Simulation summary

SrF4 in C2/m, holes
functional: r2SCAN + spin-orbit coupling
300 K Seebeck coefficient when doped to 1e+18 carriers per cubic centimeter: 789 μV/K
300 K Seebeck coefficient when doped to 1e+19 carriers per cubic centimeter: 591 μV/K
300 K Seebeck coefficient when doped to 1e+20 carriers per cubic centimeter: 394 μV/K
300 K Seebeck coefficient when doped to 1e+21 carriers per cubic centimeter: 205 μV/K

NaTlO2 in R-3m, electrons
functional: HSE06 + spin-orbit coupling
300 K Seebeck coefficient when doped to 1e+18 carriers per cubic centimeter: -328 μV/K
300 K Seebeck coefficient when doped to 1e+19 carriers per cubic centimeter: -147 μV/K
300 K Seebeck coefficient when doped to 1e+20 carriers per cubic centimeter: -40 μV/K

monoclinic Rb3Co(CN)6 in No. 14, CB electrons
functional: r2SCAN + spin-orbit coupling
remark: The electrons are so heavy that they may hop rather than move in bands, which the calculation assumes
300 K Seebeck coefficient when doped to 1e+18 carriers per cubic centimeter: -767 μV/K
300 K Seebeck coefficient when doped to 1e+19 carriers per cubic centimeter: -569 μV/K
300 K Seebeck coefficient when doped to 1e+20 carriers per cubic centimeter: -370 μV/K
300 K Seebeck coefficient when doped to 1e+21 carriers per cubic centimeter: -168 μV/K

trigonal Ag2Sc2HfS6 in No. 162, free holes
functional: r2SCAN + spin-orbit coupling
remark: The undoped crystal's own electrons and holes change the coefficient by 10 μV/K or more up to 10¹⁸ per cm³ at 900 K, and the second set's often at heavier doping and lower temperature too. Those values hang on the gap, and on giving electrons and holes the same relaxation time. r2SCAN usually makes a gap too narrow. HSE06 gives these bands a gap of 1.82 eV
300 K Seebeck coefficient when doped to 1e+18 carriers per cubic centimeter: 628 μV/K
300 K Seebeck coefficient when doped to 1e+19 carriers per cubic centimeter: 430 μV/K
300 K Seebeck coefficient when doped to 1e+20 carriers per cubic centimeter: 238 μV/K
300 K Seebeck coefficient when doped to 1e+21 carriers per cubic centimeter: 63 μV/K

tetragonal In2SeS2 in No. 109, free holes
functional: r2SCAN + spin-orbit coupling
300 K Seebeck coefficient when doped to 1e+18 carriers per cubic centimeter: 633 μV/K
300 K Seebeck coefficient when doped to 1e+19 carriers per cubic centimeter: 437 μV/K
300 K Seebeck coefficient when doped to 1e+20 carriers per cubic centimeter: 263 μV/K
300 K Seebeck coefficient when doped to 1e+21 carriers per cubic centimeter: 130 μV/K

Na(CH4ON2)Cl·H2O in C2, holes
functional: HSE06 + spin-orbit coupling
300 K Seebeck coefficient when doped to 1e+18 carriers per cubic centimeter: 736 μV/K
300 K Seebeck coefficient when doped to 1e+19 carriers per cubic centimeter: 538 μV/K
300 K Seebeck coefficient when doped to 1e+20 carriers per cubic centimeter: 340 μV/K
300 K Seebeck coefficient when doped to 1e+21 carriers per cubic centimeter: 152 μV/K

rhombohedral Ag2PtF6 in No. 148, free holes
functional: HSE06 + spin-orbit coupling
remark: The holes are so heavy that they may hop rather than move in bands, which the calculation assumes
300 K Seebeck coefficient when doped to 1e+18 carriers per cubic centimeter: 842 μV/K
300 K Seebeck coefficient when doped to 1e+19 carriers per cubic centimeter: 644 μV/K
300 K Seebeck coefficient when doped to 1e+20 carriers per cubic centimeter: 445 μV/K
300 K Seebeck coefficient when doped to 1e+21 carriers per cubic centimeter: 246 μV/K

monoclinic In3SiF7 in No. 8, CB electrons
functional: r2SCAN + spin-orbit coupling
300 K Seebeck coefficient when doped to 1e+18 carriers per cubic centimeter: -527 μV/K
300 K Seebeck coefficient when doped to 1e+19 carriers per cubic centimeter: -330 μV/K
300 K Seebeck coefficient when doped to 1e+20 carriers per cubic centimeter: -146 μV/K
300 K Seebeck coefficient when doped to 1e+21 carriers per cubic centimeter: -37 μV/K

Ag2BeGeO4 in I-4, electrons
functional: HSE06 + spin-orbit coupling
300 K Seebeck coefficient when doped to 1e+18 carriers per cubic centimeter: -358 μV/K
300 K Seebeck coefficient when doped to 1e+19 carriers per cubic centimeter: -173 μV/K
300 K Seebeck coefficient when doped to 1e+20 carriers per cubic centimeter: -49 μV/K

monoclinic YP7 in No. 14, CB electrons
functional: r2SCAN + spin-orbit coupling
remark: The undoped crystal's own electrons and holes change the coefficient by 10 μV/K or more up to 10¹⁸ per cm³ at 600 K and up to 10¹⁹ at 900 K, and the second set's often at heavier doping and lower temperature too. Those values hang on the gap, and on giving electrons and holes the same relaxation time. r2SCAN usually makes a gap too narrow. HSE06 gives these bands a gap of 1.14 eV
300 K Seebeck coefficient when doped to 1e+18 carriers per cubic centimeter: -564 μV/K
300 K Seebeck coefficient when doped to 1e+19 carriers per cubic centimeter: -366 μV/K
300 K Seebeck coefficient when doped to 1e+20 carriers per cubic centimeter: -171 μV/K
300 K Seebeck coefficient when doped to 1e+21 carriers per cubic centimeter: -40 μV/K

LiNbO3-type MgTiO3, free holes
functional: HSE06 + spin-orbit coupling
300 K Seebeck coefficient when doped to 1e+18 carriers per cubic centimeter: 674 μV/K
300 K Seebeck coefficient when doped to 1e+19 carriers per cubic centimeter: 476 μV/K
300 K Seebeck coefficient when doped to 1e+20 carriers per cubic centimeter: 281 μV/K
300 K Seebeck coefficient when doped to 1e+21 carriers per cubic centimeter: 113 μV/K

monoclinic SeS in No. 5, CB electrons
functional: r2SCAN + spin-orbit coupling
300 K Seebeck coefficient when doped to 1e+18 carriers per cubic centimeter: -527 μV/K
300 K Seebeck coefficient when doped to 1e+19 carriers per cubic centimeter: -331 μV/K
300 K Seebeck coefficient when doped to 1e+20 carriers per cubic centimeter: -154 μV/K
300 K Seebeck coefficient when doped to 1e+21 carriers per cubic centimeter: -66 μV/K

orthorhombic Ag3TaSe2S2 in No. 35, free holes
functional: HSE06 + spin-orbit coupling
300 K Seebeck coefficient when doped to 1e+18 carriers per cubic centimeter: 482 μV/K
300 K Seebeck coefficient when doped to 1e+19 carriers per cubic centimeter: 291 μV/K
300 K Seebeck coefficient when doped to 1e+20 carriers per cubic centimeter: 154 μV/K
300 K Seebeck coefficient when doped to 1e+21 carriers per cubic centimeter: 69 μV/K

triclinic Hf3ZrO8 in No. 1, free holes
functional: r2SCAN + spin-orbit coupling
300 K Seebeck coefficient when doped to 1e+18 carriers per cubic centimeter: 629 μV/K
300 K Seebeck coefficient when doped to 1e+19 carriers per cubic centimeter: 432 μV/K
300 K Seebeck coefficient when doped to 1e+20 carriers per cubic centimeter: 246 μV/K
300 K Seebeck coefficient when doped to 1e+21 carriers per cubic centimeter: 118 μV/K

trigonal MgInAlF6 in No. 149, free holes
functional: r2SCAN + spin-orbit coupling
300 K Seebeck coefficient when doped to 1e+18 carriers per cubic centimeter: 618 μV/K
300 K Seebeck coefficient when doped to 1e+19 carriers per cubic centimeter: 421 μV/K
300 K Seebeck coefficient when doped to 1e+20 carriers per cubic centimeter: 230 μV/K
300 K Seebeck coefficient when doped to 1e+21 carriers per cubic centimeter: 86 μV/K

orthorhombic Sn3O4 in No. 55, CB electrons
functional: r2SCAN + spin-orbit coupling
300 K Seebeck coefficient when doped to 1e+18 carriers per cubic centimeter: -585 μV/K
300 K Seebeck coefficient when doped to 1e+19 carriers per cubic centimeter: -390 μV/K
300 K Seebeck coefficient when doped to 1e+20 carriers per cubic centimeter: -215 μV/K
300 K Seebeck coefficient when doped to 1e+21 carriers per cubic centimeter: -61 μV/K

cubic MgS2 in No. 205, free holes
functional: r2SCAN + spin-orbit coupling
300 K Seebeck coefficient when doped to 1e+18 carriers per cubic centimeter: 654 μV/K
300 K Seebeck coefficient when doped to 1e+19 carriers per cubic centimeter: 456 μV/K
300 K Seebeck coefficient when doped to 1e+20 carriers per cubic centimeter: 259 μV/K
300 K Seebeck coefficient when doped to 1e+21 carriers per cubic centimeter: 85 μV/K

orthorhombic AlVO4 in No. 20, CB electrons
functional: HSE06 + spin-orbit coupling
300 K Seebeck coefficient when doped to 1e+18 carriers per cubic centimeter: -737 μV/K
300 K Seebeck coefficient when doped to 1e+19 carriers per cubic centimeter: -539 μV/K
300 K Seebeck coefficient when doped to 1e+20 carriers per cubic centimeter: -342 μV/K
300 K Seebeck coefficient when doped to 1e+21 carriers per cubic centimeter: -158 μV/K

CaCd2Sb2 in P-3m1, holes
functional: HSE06 + spin-orbit coupling
300 K Seebeck coefficient when doped to 1e+18 carriers per cubic centimeter: 311 μV/K
300 K Seebeck coefficient when doped to 1e+19 carriers per cubic centimeter: 170 μV/K
300 K Seebeck coefficient when doped to 1e+20 carriers per cubic centimeter: 81 μV/K

orthorhombic Zn2PdO4 in No. 74, free holes
functional: HSE06 + spin-orbit coupling
300 K Seebeck coefficient when doped to 1e+18 carriers per cubic centimeter: 567 μV/K
300 K Seebeck coefficient when doped to 1e+19 carriers per cubic centimeter: 370 μV/K
300 K Seebeck coefficient when doped to 1e+20 carriers per cubic centimeter: 183 μV/K
300 K Seebeck coefficient when doped to 1e+21 carriers per cubic centimeter: 59 μV/K

Ag2CdSnS4 in Pc, holes
functional: r2SCAN + spin-orbit coupling
remark: The undoped crystal's own electrons and holes change the coefficient by 10 μV/K or more up to 10¹⁸ per cm³ at 900 K, and the second set's often at heavier doping and lower temperature too. Those values hang on the gap, and on giving electrons and holes the same relaxation time. r2SCAN usually makes a gap too narrow. HSE06 gives these bands a gap of 1.59 eV
300 K Seebeck coefficient when doped to 1e+18 carriers per cubic centimeter: 567 μV/K
300 K Seebeck coefficient when doped to 1e+19 carriers per cubic centimeter: 372 μV/K
300 K Seebeck coefficient when doped to 1e+20 carriers per cubic centimeter: 200 μV/K
300 K Seebeck coefficient when doped to 1e+21 carriers per cubic centimeter: 75 μV/K

trigonal AlSiP in No. 156, CB electrons
functional: r2SCAN + spin-orbit coupling
300 K Seebeck coefficient when doped to 1e+18 carriers per cubic centimeter: -497 μV/K
300 K Seebeck coefficient when doped to 1e+19 carriers per cubic centimeter: -301 μV/K
300 K Seebeck coefficient when doped to 1e+20 carriers per cubic centimeter: -126 μV/K
300 K Seebeck coefficient when doped to 1e+21 carriers per cubic centimeter: -41 μV/K

InAlSeS2 in Cmc21, electrons
functional: HSE06 + spin-orbit coupling
300 K Seebeck coefficient when doped to 1e+18 carriers per cubic centimeter: -330 μV/K
300 K Seebeck coefficient when doped to 1e+19 carriers per cubic centimeter: -150 μV/K
300 K Seebeck coefficient when doped to 1e+20 carriers per cubic centimeter: -45 μV/K
300 K Seebeck coefficient when doped to 1e+21 carriers per cubic centimeter: -41 μV/K

triclinic C6H6N4O3Pb in No. 2, CB electrons
functional: r2SCAN + spin-orbit coupling
remark: The electrons are so heavy that they may hop rather than move in bands, which the calculation assumes
300 K Seebeck coefficient when doped to 1e+18 carriers per cubic centimeter: -736 μV/K
300 K Seebeck coefficient when doped to 1e+19 carriers per cubic centimeter: -538 μV/K
300 K Seebeck coefficient when doped to 1e+20 carriers per cubic centimeter: -339 μV/K
300 K Seebeck coefficient when doped to 1e+21 carriers per cubic centimeter: -138 μV/K